Calculated properties

LuHO (lutetium oxyhydride) (Pnma)
functional: DFT-r2SCAN
magnetic moment per formula unit: 0.00 μB

BeMnSe2 (I-42d)
functional: BEEF-vdW
remark: not the ground state
magnetic moment per formula unit: 5.0 μB

Ni6V2Mo2O17 (R32)
functional: r2SCAN+U+rVV10
magnetic moment per formula unit: 0.00 μB

ZrGaScZnN4 (P3m1)
functional: DFT-r2SCAN
magnetic moment per formula unit: 0.00 μB

Cu8PbCa7O16 (P4/mmm)
functional: DFT-HSE06
magnetic moment per formula unit: 0.00 μB

Fe2Ni2BaN4 (P-1)
functional: DFT-r2SCAN
magnetic moment per formula unit: 2.67 μB

Cu4LaCa (P6/mmm)
functional: DFT-r2SCAN
magnetic moment per formula unit: 0.00 μB

Mg2Sc6N (Fm-3m)
functional: DFT-r2SCAN
magnetic moment per formula unit: 0.00 μB

CoSO4·H2O (C2/c)
functional: r2SCAN+rVV10
magnetic moment per formula unit: 0.00 μB

Be3Ni (Pm-3m)
functional: DFT-r2SCAN
magnetic moment per formula unit: 0.00 μB

TaBiLa2O7 (C2221)
functional: DFT-PBEsol
magnetic moment per formula unit: 0.00 μB

Bi2La3Te (Immm)
functional: DFT-r2SCAN
magnetic moment per formula unit: 0.00 μB

CdCu2SiSe2S2 (C2)
functional: DFT-r2SCAN
magnetic moment per formula unit: 0.00 μB

Ba3Ge2C6H3 (R3m)
functional: DFT-PBEsol
magnetic moment per formula unit: 0.00 μB

Rh3Sc4Ge4 (C2/m)
functional: DFT-r2SCAN
magnetic moment per formula unit: 0.00 μB

Be2Co (P6/mmm)
functional: DFT-r2SCAN
magnetic moment per formula unit: 0.00 μB

blue bronze Mo10K3O30
functional: rev-vdW-DF2
magnetic moment per formula unit: 0.00 μB

Rb3Cu8Se6 (C2/m)
functional: DFT-r2SCAN
magnetic moment per formula unit: 0.00 μB

RhAs4 (C2/m)
functional: r2SCAN+rVV10
magnetic moment per formula unit: 0.00 μB

InFe2U (Fm-3m)
functional: MS0
remark: doubtful; another spin order may be lower
magnetic moment per formula unit: 0.78 μB

Bi6GaSr11Sb3 (Iba2)
functional: r2SCAN+rVV10
magnetic moment per formula unit: 0.00 μB

Al3CuHf2 (R-3m)
functional: DFT-r2SCAN
magnetic moment per formula unit: 0.62 μB

Zn2Mg4Ca (Cmmm)
functional: r2SCAN+rVV10
magnetic moment per formula unit: 0.00 μB

TmLiS2 (R-3m)
functional: LDA (VWN)
remark: other calculations of this phase find no net moment
magnetic moment per formula unit: 1.89 μB